First-principles data

We ran r2SCAN meta-GGA on Y<sub>4</sub>ZrIr<sub>5</sub> in No. 123 and found that its energy above hull is 19 meV/atom, its cohesive energy is 6.66 eV/atom, its states at Fermi level is 0.37 per eV per atom, its unenhanced Sommerfeld coefficient is 8.8 mJ/(mol K²), its density is 11.96 g/cm³ and its formation energy with spin-orbit coupling is -0.857 eV/atom.
We ran r2SCAN meta-GGA on Co<sub>4</sub>NiIr<sub>3</sub> in No. 12 and found that its energy above hull is 67 meV/atom, its cohesive energy is 5.56 eV/atom, its states at Fermi level is 0.88 per eV per atom, its unenhanced Sommerfeld coefficient is 16.56 mJ/(mol K²), its density is 14.55 g/cm³ and its formation energy with spin-orbit coupling is 0.053 eV/atom.
We ran r2SCAN meta-GGA on Ti<sub>3</sub>CoBe<sub>8</sub> in No. 160 and found that its energy above hull is 0.0 meV/atom, its cohesive energy is 4.36 eV/atom, its states at Fermi level is 0.06 per eV per atom, its unenhanced Sommerfeld coefficient is 1.8 mJ/(mol K²) and its density is 3.72 g/cm³.
We ran r2SCAN meta-GGA on Ti<sub>2</sub>MnRh in No. 225 and found that its energy above hull is 52 meV/atom, its cohesive energy is 5.04 eV/atom, its states at Fermi level is 0.24 per eV per atom, its unenhanced Sommerfeld coefficient is 2.24 mJ/(mol K²) and its density is 7.62 g/cm³.
When LaZrS3 in Cmcm is calculated with r2SCAN meta-GGA, the energy above hull is 28 meV/atom, the cohesive energy is 5.88 eV/atom, the states at Fermi level is 0.29 per eV per atom, the unenhanced Sommerfeld coefficient is 3.45 mJ/(mol K²) and the density is 4.87 g/cm³.
We ran r2SCAN meta-GGA on PtAu<sub>2</sub> in No. 139 and found that its energy above hull is 31 meV/atom, its cohesive energy is 4.14 eV/atom, its states at Fermi level is 0.40 per eV per atom, its unenhanced Sommerfeld coefficient is 2.82 mJ/(mol K²), its density is 19.53 g/cm³ and its formation energy with spin-orbit coupling is 0.029 eV/atom.
We ran r2SCAN meta-GGA on La<sub>5</sub>AuGe<sub>3</sub> in No. 189 and found that its energy above hull is 119 meV/atom, its cohesive energy is 4.70 eV/atom, its states at Fermi level is 0.49 per eV per atom, its unenhanced Sommerfeld coefficient is 10.35 mJ/(mol K²), its density is 7.19 g/cm³ and its formation energy with spin-orbit coupling is -0.837 eV/atom.
We ran r2SCAN meta-GGA on Pd<sub>6</sub>GaSb<sub>2</sub> in No. 189 and found that its energy above hull is 0.0 meV/atom, its cohesive energy is 4.15 eV/atom, its states at Fermi level is 0.17 per eV per atom, its unenhanced Sommerfeld coefficient is 3.60 mJ/(mol K²), its density is 10.65 g/cm³ and its formation energy with spin-orbit coupling is -0.528 eV/atom.
We ran r2SCAN meta-GGA on Zr12PtIn3 in P4/mmm and found that its energy above hull is 54 meV/atom, its cohesive energy is 5.40 eV/atom, its states at Fermi level is 1.01 per eV per atom, its unenhanced Sommerfeld coefficient is 38.1 mJ/(mol K²), its density is 7.80 g/cm³ and its formation energy with spin-orbit coupling is -0.330 eV/atom.
When CoNi<sub>5</sub>Pt<sub>2</sub> in No. 12 is calculated with r2SCAN meta-GGA, the energy above hull is 25 meV/atom, the cohesive energy is 4.99 eV/atom, the states at Fermi level is 1.00 per eV per atom, the unenhanced Sommerfeld coefficient is 18.96 mJ/(mol K²), the density is 12.92 g/cm³ and the formation energy with spin-orbit coupling is -0.070 eV/atom.
We ran r2SCAN meta-GGA on Ti4AuC3 in P63/mmc and found that its energy above hull is 4 meV/atom, its cohesive energy is 6.51 eV/atom, its states at Fermi level is 0.42 per eV per atom, its unenhanced Sommerfeld coefficient is 8.00 mJ/(mol K²), its density is 7.32 g/cm³ and its formation energy with spin-orbit coupling is -0.895 eV/atom.
We ran r2SCAN meta-GGA on AgAu<sub>6</sub>Sn in No. 38 and found that its energy above hull is 53 meV/atom, its cohesive energy is 3.34 eV/atom, its states at Fermi level is 0.31 per eV per atom, its unenhanced Sommerfeld coefficient is 5.76 mJ/(mol K²), its density is 16.09 g/cm³ and its formation energy with spin-orbit coupling is -0.004 eV/atom.
We ran r2SCAN meta-GGA on BaLaZn<sub>4</sub> in No. 191 and found that its energy above hull is 3 meV/atom, its cohesive energy is 2.29 eV/atom, its states at Fermi level is 0.96 per eV per atom, its unenhanced Sommerfeld coefficient is 13.56 mJ/(mol K²) and its density is 5.86 g/cm³.
We ran r2SCAN meta-GGA on Pd<sub>3</sub>Pt<sub>2</sub>In<sub>2</sub> in No. 12 and found that its energy above hull is 50 meV/atom, its cohesive energy is 4.52 eV/atom, its states at Fermi level is 0.38 per eV per atom, its unenhanced Sommerfeld coefficient is 6.30 mJ/(mol K²), its density is 13.65 g/cm³ and its formation energy with spin-orbit coupling is -0.441 eV/atom.
We ran r2SCAN meta-GGA on Y<sub>3</sub>Ru<sub>2</sub>Si<sub>4</sub> in No. 12 and found that its energy above hull is 43 meV/atom, its cohesive energy is 5.74 eV/atom, its states at Fermi level is 0.43 per eV per atom, its unenhanced Sommerfeld coefficient is 9.18 mJ/(mol K²) and its density is 5.71 g/cm³.
We ran r2SCAN meta-GGA on CaLaIn<sub>6</sub> in No. 123 and found that its energy above hull is 30 meV/atom, its cohesive energy is 3.05 eV/atom, its states at Fermi level is 0.54 per eV per atom, its unenhanced Sommerfeld coefficient is 10.24 mJ/(mol K²) and its density is 6.83 g/cm³.
We ran r2SCAN meta-GGA on Hf<sub>2</sub>TaGa<sub>2</sub> in No. 127 and found that its energy above hull is 56 meV/atom, its cohesive energy is 5.74 eV/atom, its states at Fermi level is 0.64 per eV per atom, its unenhanced Sommerfeld coefficient is 7.55 mJ/(mol K²), its density is 12.38 g/cm³ and its formation energy with spin-orbit coupling is -0.472 eV/atom.
We ran r2SCAN meta-GGA on RhZn<sub>2</sub>In in No. 119 and found that its energy above hull is 94 meV/atom, its cohesive energy is 2.99 eV/atom, its states at Fermi level is 0.28 per eV per atom, its unenhanced Sommerfeld coefficient is 2.68 mJ/(mol K²) and its density is 9.45 g/cm³.
When Ti<sub>3</sub>RuTe<sub>6</sub> in No. 148 is calculated with r2SCAN meta-GGA, the energy above hull is 65 meV/atom, the cohesive energy is 4.10 eV/atom, the states at Fermi level is 0.37 per eV per atom, the unenhanced Sommerfeld coefficient is 8.8 mJ/(mol K²), the density is 6.86 g/cm³ and the formation energy with spin-orbit coupling is -0.692 eV/atom.
When La<sub>7</sub>Os<sub>4</sub>C<sub>9</sub> in No. 12 is calculated with r2SCAN meta-GGA, the energy above hull is 0.0 meV/atom, the cohesive energy is 6.83 eV/atom, the states at Fermi level is 0.32 per eV per atom, the unenhanced Sommerfeld coefficient is 15.2 mJ/(mol K²), the density is 8.35 g/cm³ and the formation energy with spin-orbit coupling is -0.398 eV/atom.
When W2NiPt8 in C2/m is calculated with r2SCAN meta-GGA, the energy above hull is 63 meV/atom, the cohesive energy is 6.20 eV/atom, the states at Fermi level is 0.84 per eV per atom, the unenhanced Sommerfeld coefficient is 21.9 mJ/(mol K²), the density is 20.04 g/cm³ and the formation energy with spin-orbit coupling is -0.179 eV/atom.
When La2Rh3GaGe4 in P-4m2 is calculated with r2SCAN meta-GGA, the energy above hull is 57 meV/atom, the cohesive energy is 5.09 eV/atom, the states at Fermi level is 0.53 per eV per atom, the unenhanced Sommerfeld coefficient is 12.4 mJ/(mol K²) and the density is 8.27 g/cm³.
When Eu3Rh2B2N3 in I4/mmm is calculated with r2SCAN meta-GGA, the energy above hull is 12 meV/atom, the cohesive energy is 5.51 eV/atom, the states at Fermi level is 1.01 per eV per atom, the unenhanced Sommerfeld coefficient is 23.8 mJ/(mol K²) and the density is 8.56 g/cm³.
We ran r2SCAN meta-GGA on Ru<sub>3</sub>CuAl<sub>4</sub> in No. 47 and found that its energy above hull is 0.0 meV/atom, its cohesive energy is 5.34 eV/atom, its states at Fermi level is 0.23 per eV per atom, its unenhanced Sommerfeld coefficient is 4.24 mJ/(mol K²) and its density is 7.49 g/cm³.
When VW<sub>3</sub>Se<sub>8</sub> in No. 187 is calculated with r2SCAN+rVV10, the energy above hull is 6 meV/atom, the cohesive energy is 4.98 eV/atom, the states at Fermi level is 0.05 per eV per atom, the unenhanced Sommerfeld coefficient is 1.4 mJ/(mol K²), the density is 8.22 g/cm³ and the formation energy with spin-orbit coupling is -0.650 eV/atom.
When La8CO4N3 in R-3m is calculated with r2SCAN meta-GGA, the energy above hull is 6 meV/atom, the cohesive energy is 6.25 eV/atom, the states at Fermi level is 0.28 per eV per atom, the unenhanced Sommerfeld coefficient is 10.4 mJ/(mol K²) and the density is 7.04 g/cm³.
We ran r2SCAN meta-GGA on YMg2Si2 in P4/mmm and found that its energy above hull is 64 meV/atom, its cohesive energy is 3.80 eV/atom, its states at Fermi level is 0.31 per eV per atom, its unenhanced Sommerfeld coefficient is 3.70 mJ/(mol K²) and its density is 3.19 g/cm³.
When SrZnGa in No. 187 is calculated with r2SCAN meta-GGA, the energy above hull is 14 meV/atom, the cohesive energy is 2.45 eV/atom, the states at Fermi level is 0.60 per eV per atom, the unenhanced Sommerfeld coefficient is 4.20 mJ/(mol K²) and the density is 4.95 g/cm³.
We ran r2SCAN meta-GGA on NbVIrPt in No. 47 and found that its energy above hull is 35 meV/atom, its cohesive energy is 6.61 eV/atom, its states at Fermi level is 0.58 per eV per atom, its unenhanced Sommerfeld coefficient is 5.48 mJ/(mol K²), its density is 14.65 g/cm³ and its formation energy with spin-orbit coupling is -0.628 eV/atom.
When BaMo<sub>6</sub>Te<sub>3</sub>S<sub>3</sub> in No. 174 is calculated with r2SCAN+rVV10, the energy above hull is 24 meV/atom, the cohesive energy is 4.98 eV/atom, the states at Fermi level is 0.013 per eV per atom, the unenhanced Sommerfeld coefficient is 0.4 mJ/(mol K²), the density is 6.14 g/cm³ and the formation energy with spin-orbit coupling is -0.749 eV/atom.
We ran r2SCAN+rVV10 on Ca<sub>5</sub>Bi<sub>3</sub> in No. 193 and found that its energy above hull is 11 meV/atom, its cohesive energy is 3.38 eV/atom, its states at Fermi level is 0.10 per eV per atom, its unenhanced Sommerfeld coefficient is 1.92 mJ/(mol K²), its density is 5.36 g/cm³ and its formation energy with spin-orbit coupling is -1.013 eV/atom.
We ran r2SCAN meta-GGA on La<sub>10</sub>Ga<sub>3</sub>Ge<sub>3</sub> in No. 189 and found that its energy above hull is 56 meV/atom, its cohesive energy is 4.37 eV/atom, its states at Fermi level is 0.61 per eV per atom, its unenhanced Sommerfeld coefficient is 23.0 mJ/(mol K²) and its density is 6.03 g/cm³.